{"compound": "orthorhombic BiNO2F6", "space_group": "Cmmm, orthorhombic", "system": "pressurized to 1.5 GPa", "method": "rVV10", "calculated band gap [eV]": 2.4}
{"compound": "NiPd2Pt", "space_group": "P4/mmm", "method": "r²SCAN", "interband ε2 (0.5 eV)": 130, "interband ε2 (0.75 eV)": 65, "interband ε2 (1 eV)": 46, "interband ε2 (1.25 eV)": 35, "interband ε2 (1.5 eV)": 29, "interband ε2 (2 eV)": 17}
{"compound": "cubic rubidium sodium lutetium bromide Rb2NaLuBr6", "space_group": "Fm-3m, cubic", "method": "r²SCAN+rVV10", "electron density of states mass [m_e]": 0.38, "effective density of conduction states at 300 K [per cm³]": 5.9e+18, "distance to the next conduction band [eV]": 0.08, "hole mass [m_e]": 1.7, "hole density of states mass [m_e]": 6.8, "effective density of valence states at 300 K [per cm³]": 4.5e+20}
{"compound": "paratellurite (TeO2)", "system": "O interstitial, in the growth limit that most favours this defect", "method": "r²SCAN with HSE06 band edges", "remark": "further charges may be stable", "formation energy with Fermi level at valence band top (charge 0) [eV]": 2.26, "formation energy with Fermi level at valence band top (charge -2) [eV]": 5.63}